Task: estimate the HSE06+D3(BJ) result for AsCl2Br (space group P1, #1).
Answer: formation energy per atom -0.75 eV per atom

Q: What does r²SCAN give for α-CsHF2 (space group I4/mcm, #140)?
A: The compression modulus is 23 GPa.